{"formula": "V5Co", "sg": "Cmmm", "xc": "hybrid DFT (HSE06)", "volume of the conventional unit cell (12 atoms) [Å³]": 148.4, "volume per atom [Å³]": 12.37}
{"formula": "Fe", "sg": "Fm-3m", "xc": "DFT-PBEsol", "remark": "doubtful", "unit-cell volume [Å³]": 39.41, "number of atoms in the cell": 4, "volume per atom [Å³]": 9.853}
{"formula": "NaScO2", "sg": "P63/mmc", "xc": "DFT (r2SCAN)", "cell volume [Å³]": 94.28, "number of atoms in the cell": 8}
{"formula": "NaRb", "sg": "Pm-3m", "xc": "DFT-PBEsol", "conventional cell volume [Å³]": 117.1, "number of atoms in the cell": 2}
{"formula": "Cd2Hg3Te6Zn", "sg": "Cm", "xc": "SevenNet-l3i5 (machine-learned potential)", "unit cell volume [Å³]": 853.1, "number of atoms in the cell": 24}
{"formula": "Ag2O6TeZn2", "sg": "C2/m", "xc": "MACE-MPA-0+D3(BJ) (machine-learned potential)", "unit-cell volume [Å³]": 312.5, "number of formula units Z": 2}
{"formula": "CdCuO2", "sg": "I-42d", "xc": "DFT-PBEsol", "unit cell volume [Å³]": 215.1, "number of formula units Z": 4, "volume per atom [Å³]": 13.45}
{"formula": "GeIn4O4", "sg": "Cmc2_1", "xc": "DFT-PBEsol", "unit-cell volume [Å³]": 797.4, "number of formula units Z": 4, "volume per atom [Å³]": 22.15}
{"formula": "Al2AsGa4P5", "sg": "P1", "xc": "DFT (r2SCAN)", "volume of the unit cell (Z = 1) [Å³]": 248.5}
{"formula": "ScMoB4", "sg": "Pbam", "xc": "DFT (r2SCAN)", "unit cell volume [Å³]": 236.6, "number of atoms in the cell": 24}
{"formula": "Pb2S3SeSn2", "sg": "Fmm2", "xc": "DFT (LDA)", "cell volume V [Å³]": 794.4, "number of formula units Z": 4}
{"formula": "Al3Te5Tl", "sg": "Cm", "xc": "HSEsol", "unit cell volume (18 atoms) [Å³]": 612.5, "volume per atom [Å³]": 34.03}
{"formula": "CFe4Hf2Sn", "sg": "P4/mmm", "xc": "PET-MAD-S 1.6 (machine-learned potential)", "conventional cell volume (8 atoms) [Å³]": 103.0, "volume per atom [Å³]": 12.87}
{"formula": "LiMn2S8Sn2", "sg": "C2", "xc": "DFT (r2SCAN)", "unit cell volume (Z = 4) [Å³]": 1073}
{"formula": "Al6As5P", "sg": "P31m", "xc": "SevenNet-l3i5 (machine-learned potential)", "volume of the conventional unit cell (12 atoms) [Å³]": 275.8}
{"formula": "Cs2Hg3I8", "sg": "Cm", "xc": "DFT (r2SCAN)", "volume of the conventional unit cell (26 atoms) [Å³]": 1255, "volume per atom [Å³]": 48.26}